Calculated properties

tetragonal F8 Li2 Y1 Zr1 (No. 82); r2SCAN meta-GGA; distance to the convex hull 44 meV per atom; cohesive energy 5.46 eV/atom; crystal density 4.13 g/cm3